{"compound": "Ni2Li7", "space_group": "#162", "method": "MACE-MPA-0 (machine-learned potential)", "unit cell volume [Å³]": 132.8, "number of formula units Z": 1}
{"compound": "Sn2ReTaS8", "space_group": "#25", "method": "r2SCAN+D3(BJ)", "unit cell volume [Å³]": 250.9, "number of atoms in the cell": 12, "volume per atom [Å³]": 20.91}